Simulation summary

PtSnZr in F-43m, evaluated at temperature T = 600 K / DFT (r2SCAN) / lattice thermal conductivity: 7.9 W/m·K / κ_lat without phonon-isotope scattering: 8.1 W/m·K / phonon thermal conductivity for a grain size of 100 nm: 5.5 W/m·K / lattice thermal diffusivity (D_lat): 4.2 mm²/s / ρc_v: 1.89 MJ/(m³ K) / heat-capacity-weighted anharmonic linewidth-to-frequency ratio in percent: 0.80
Ga₂S₂Se₂Zn in C2 / DFT (r2SCAN) (remark: signs depend on the cell's orientation) / electro-optic tensor element r43: 3.02 pm/V / electro-optic tensor element r12: -2.96 pm/V / electro-optic tensor element r32: 2.81 pm/V / electro-optic tensor element r61: -2.79 pm/V / electro-optic tensor element r41: -0.22 pm/V / electro-optic tensor element r63: -0.19 pm/V
As₂RhY₂ in P6₃/mmc / DFT (r2SCAN) / electric field gradient Vzz at Y: -0.97 ×10²¹ V/m² / electric field gradient asymmetry η at the yttrium nucleus: 0.00 / electric field gradient Vzz at Rh: 3.76 ×10²¹ V/m² / electric field gradient asymmetry η at the rhodium nucleus: 0.00
AlSeSn in R-3m / hybrid DFT (HSE06) / calculated band gap Eg: 0.00 eV
TiTaWPt in F-43m / DFT (r2SCAN) / average DOS within approximately ±0.2 eV of the Fermi level: 0.882 states/eV per atom / ⟨vF⟩: 3.457 10⁵ m/s / orientationally averaged unscreened plasma frequency: 4.802 eV / direction-averaged resistivity scaling figure of merit (ρ0λ): 8.906 10⁻¹⁶ Ω m²
glassy HfO₂–Al₂O₃–La₂O₃ (80.2 mol% HfO₂, 10.8 mol% Al₂O₃, 9 mol% La₂O₃) / DFT (r2SCAN) (remark: a learned potential made the glass) / static dielectric constant ε0: 17.637
sigma-nickel diphosphate / r2SCAN+U / shear modulus G: 73 GPa / Young's modulus: 186 GPa
MoNbPt₁₄ in P4/mmm / DFT (r2SCAN) / unscreened Drude plasma frequency ħω_p: 4.53 eV / minimum Drude plasma frequency over polarization directions: 2.92 eV / −ε1/ε2 at 633 nm: 0.48 / solar absorptivity of the opaque material: 28 % / visible light transmittance of a 10 nm film: 12 % / width of the photon-energy range with hyperbolic dispersion: 0.00 eV
CaIr₂Ti₂ in I4/mmm / r2SCAN+rVV10 / net spin moment: 0.00 μB per atom
Ti2Ag in I4/mmm, -2% uniaxial strain along [100] / DFT (LDA) / average DOS within approximately ±0.2 eV of the Fermi level: 0.852 states/eV per atom / ⟨vF⟩: 3.130 10⁵ m/s / energy difference ΔE with respect to the unstrained lattice: 2.774 meV/atom / longitudinal stress in uniaxial tension (+) or compression (−): -2.441 GPa
InS in P-6m2, electrons / r2SCAN+SOC / maximum power factor per unit relaxation time (PF/τ) at 300 K: 1.7 ×10¹⁰ W/(m K² s)
Mg2InSbN4 in Pmn21, (010) surface, ending in Mg2N2 over InSbN / DFT (r2SCAN) / energy of occupied surface states above the valence band maximum: 0.16 eV / mean of the two principal surface stresses (tension positive): -0.5 N/m
Y2(CN2)3 in R-3c, interstitial Cu / r2SCAN with HSE06 band edges (remark: further charges may be stable) / spectral width of the emission at T = 300 K (h⁺ capture, initial q = -1): 0.66 eV
F₆Hg₃SnTe₂ in C2/m / r2SCAN+rVV10 / mean atomic volume: 20.1 Å³ per atom
Cu₄GaY₅ in P4/mmm / DFT (r2SCAN) / elastic stiffness constant C11: 118 GPa / elastic stiffness constant C12: 50.4 GPa / elastic stiffness constant C13: 52.3 GPa / elastic stiffness constant C33: 118 GPa / elastic stiffness constant C44: 38.4 GPa / elastic stiffness constant C66: 40.9 GPa
As₃Ca₃Ga in Pnma / hybrid DFT (HSE06) / calculated Eg (direct): 1.00 eV